Computed values

HSE06 run on Na1 O8 Zn7 in P4̄m2, no. 115, far pair (remark: doubtful: it includes the strain energy of another functional's geometry) finished: interaction energy of the pair (negative for attraction) = 0.086 eV